Simulation summary

r2SCAN+rVV10 run on PbSn3Te4 (Pm-3m) finished: K0 = 46 GPa
r2SCAN run on half-Heusler LiMgSb finished: ΔEf = -0.70 eV per atom